First-principles data

Task: estimate the PET-OMAD-S+D3(BJ) (machine-learned potential) result for WMoSe3Te (P3m1).
Answer: volume of the conventional unit cell (12 atoms) 237.1 Å³

Task: estimate the DFT-HSE06 result for La4SnSbTe2 (P2/m).
Answer: volume of the conventional unit cell (8 atoms) 277.6 Å³

Task: estimate the DFT-r2SCAN result for Ba2CuNiN2 (Pmmm).
Answer: volume of the conventional unit cell (6 atoms) 113.9 Å³

Task: estimate the MS0 result for Li3PS4 (I-42m).
Answer: volume of the conventional unit cell (Z = 2) 306.7 Å³

Task: estimate the DFT-PBEsol result for Bi2CrAlO6 (R3).
Answer: volume of the conventional unit cell (hexagonal axes, Z = 3) 340.0 Å³

Task: estimate the r2SCAN+rVV10 result for TaNb5Te4 (P4/mmm).
Answer: volume of the conventional unit cell (10 atoms) 225.3 Å³ and volume per atom 22.53 Å³

Q: What does HSE06+D3 give for Cu2ZnSnTeSe3 (Cm)?
A: The volume of the conventional unit cell (16 atoms) is 377.0 Å³.

Q: What does DFT-PBEsol give for CoPt2Cu (R-3m)?
A: The volume of the conventional unit cell (hexagonal axes, Z = 3) is 159.0 Å³.

Task: estimate the PBE+D3(BJ) result for NaCl-type CsF.
Answer: volume of the conventional unit cell (Z = 4) 225.6 Å³

Task: estimate the r2SCAN+rVV10 result for Ca2CdCl6 (C2/c).
Answer: volume of the conventional unit cell 911.2 Å³, number of atoms in the cell 36 and volume per atom 25.31 Å³

Task: estimate the DFT-HSE06 result for Ca6MoWO12 (R-3).
Answer: volume of the conventional unit cell (hexagonal axes, 60 atoms) 834.9 Å³

Q: What does DFT-PBEsol give for Pb4AsSbBr2 (P2/m)?
A: The volume of the conventional unit cell is 248.7 Å³ and the number of atoms in the cell is 8.

Task: estimate the PBE+D3 result for CsCl-type CaHg (Pm-3m).
Answer: volume of the conventional unit cell 52.96 Å³ and number of formula units Z 1

Q: What does DFT-r2SCAN give for Zn2GeSiN4 (I-4)?
A: The volume of the conventional unit cell is 172.5 Å³, the number of formula units Z is 2 and the volume per atom is 10.78 Å³.

Q: What does PET-OMAD-S (machine-learned potential) give for SrBi3 (Pm-3m)?
A: The volume of the conventional unit cell is 123.7 Å³ and the number of formula units Z is 1.

Q: What does HISS give for Hf2ZrTiN2 (Amm2)?
A: The volume of the conventional unit cell is 175.3 Å³, the number of atoms in the cell is 12 and the volume per atom is 14.61 Å³.